When F5Ge2O (C2/m, No. 12) is calculated with r2SCAN shifted to the HSE06 gap, the static index of refraction (electronic only) is 1.65, the high-frequency dielectric constant ε_∞ is 2.72, the n at 589 nm is 1.67, the long-wavelength birefringence is 0.036, the birefringence (λ = 589 nm) is 0.038 and the constringence is 47. We ran r²SCAN on Ba4CaTiNb2O12 (Fd-3m) and found that its net magnetic moment μ is 0.0 μ_B/atom.